{"compound": "Se5Sn", "space_group": "C2/m", "method": "AFQMC on cohesion (against r2SCAN+rVV10)", "ΔE_coh (AFQMC − DFT) [eV/atom]": -0.14}